Calculated properties

Task: estimate the PBEsol result for GdNbO4 (I41/amd).
Answer: lowest zone-center optical phonon frequency (negative if imaginary) 79.46 cm⁻¹

Task: estimate the r2SCAN result for Ga2GeSe (I-42d).
Answer: Vzz at the Ga nucleus -14.3 ×10²¹ V/m², asymmetry parameter η of the Ga EFG tensor 0.45, abs(CQ) for Ga 59.1 MHz, position of the highest-frequency peak in the gallium NQR spectrum 30.5 MHz, Vzz at the Ge nucleus -0.59 ×10²¹ V/m² and asymmetry parameter η of the Ge EFG tensor 0.00

Task: estimate the r2SCAN result for SrIr2Zn5 (Immm).
Answer: Vzz at the Sr nucleus 8.34 ×10²¹ V/m², asymmetry parameter η of the Sr EFG tensor 0.10, abs(CQ) for Sr 61.5 MHz and position of the highest-frequency peak in the strontium NQR spectrum 10.2 MHz

Task: estimate the r2SCAN with HSE06 band edges result for manganese substituting for scandium (Mn_Sc) in YScO2Se (P21/m) (at the chemical potential limit most favorable to the defect).
Answer: defect formation energy of the +4 charge state for EF at the valence band edge 1.85 eV, defect formation energy of the +3 charge state for EF at the valence band edge 1.92 eV and defect formation energy of the -1 charge state for EF at the valence band edge 2.45 eV